Computed values

Calculations on YScMnNiIr (space group Pbcm) with DFT (r2SCAN) yield a crystal density of 7.95 g/cm3, a decomposition energy ΔE_d (compound minus competing phases) of 83 meV atom⁻¹, an atomization energy per atom of 5.17 eV atom⁻¹ and a D(E_F) of 0.60 per eV per atom.
With r²SCAN+rVV10, we obtain for the TiO2(100) [P42/mnm]/AgCu2PS4(010) [Pmn21] interface a work of separation per unit area of 0.23 J/m2, a d_min (film–substrate) of 2.14 Å and a potential step due to the interface dipole of 0.28 eV.
With r²SCAN with HSE06 band edges, we obtain for N at the S position in CuIn2PS2 (space group I-4m2) (remark: further charges may be stable) a ZPL energy for electron capture by the 0 charge state of 0.49 eV, a lattice relaxation energy for electron capture by the 0 charge state of 0.16 eV, a mean phonon energy E_ph for capture of an electron by the 0 charge state of 23 meV, a lower bound to the Huang-Rhys S factor for electron capture at a centre in charge state 0 of 6.9, a classical electron capture barrier ΔE_b (initial charge 0) of 0.18 eV and a peak emission energy E_em for electron capture at charge 0 (if radiative) of 0.33 eV.
Calculations on FePd2Cu2 (space group C2/m) with r²SCAN with spin–orbit coupling yield a spin-only saturation magnetization μ₀M_s of 0.65 T.
Calculations on a (30-32)-oriented surface of PbGe2O6 (space group P321) with DFT (r2SCAN) yield an E_surf of 1.26 J/m2.
Calculations on Eu3Hf3Sb4 (space group P-6m2) with DFT (r2SCAN) yield a formation energy per atom of -0.75 eV atom⁻¹.
Calculations on the NdSe2(100) [P21/c]/Ga2O3(100) [C2/m] heterojunction with r²SCAN+rVV10 with HSE06 band edges (remark: 4f levels left out) yield a band offset VBM(film) − VBM(substrate) of 2.21 eV and a band offset CBM(film) − CBM(substrate) of -1.52 eV.
Calculations on CuC4N3 (space group Ima2) (on the lattice of AgC4N3) with HSE06+D3 yield a nearest-neighbor distance averaged over all atoms of 1.302 Å and an avg. NN distance at the Cu site (3 neighbors) of 2.062 Å.
With r²SCAN+rVV10 shifted to the HSE06 gap, we obtain for Rb2Li2PaS4 (space group C2/m) a computed absorption edge offset above E_g of 0.33 eV, a direct absorption edge (α = 10 μm⁻¹) of 4.91 eV, an optical absorption coefficient for vertical transitions at a wavelength of 589 nm of 0.00 per μm and a maximum theoretical PV efficiency for a 0.5-micrometer-thick absorber (direct absorption only) of 8.1 %.
With hybrid DFT (HSE06), we obtain for Gd2Mo3O12 (space group C2/c) a computed band gap of 4.70 eV.
Calculations on HgAu2SnTe4 (space group I-42m) with r²SCAN+rVV10 yield a volume of 32.7 Å³/atom.
Calculations on Al3Te3I (space group Pnma) (calculated at 600 K) with r²SCAN+rVV10 yield a cubic force at classical thermal amplitudes (% of harmonic) of 26, a four-phonon share of heat-carrying phonon scattering in per cent of 23 and a tunnelling contribution as a percentage of thermal conductivity of 7.
Calculations on Nb3Cr2Ru (space group P4/mmm) with DFT (r2SCAN) yield a Curie temperature of 294 K, a mean-field ordering temperature of 355 K and a Curie–Weiss temperature of 355 K.
Calculations on Sr3P14 (space group P21/c) with DFT (r2SCAN) yield an effective mass of electrons at an angle of 12° to the crystallographic a axis of 0.56 m₀, an electron effective mass at 12° from the normal to the ab plane of 1.6 m₀ and an effective mass of electrons along the crystallographic b axis of 2.6 m₀.
With DFT-PBEsol, we obtain for ordered Mg0.4Hg0.6Te (space group I-4m2) (under biaxial strain of -0.8% in the (001) plane) (remark: doubtful: the gap is so narrow that the bands may be inverted) a CBM effective mass of 0.03 m₀.
Calculations on Ca3PtP2 (space group Pnma) with r²SCAN with spin–orbit coupling yield a spin splitting ΔE_VB of 0.00 meV, a VB spin-splitting coefficient α of 0.00 eV Å, a spin splitting of the conduction band of 0.00 meV and a k-linear conduction-band spin-splitting coefficient of 0.00 eV Å.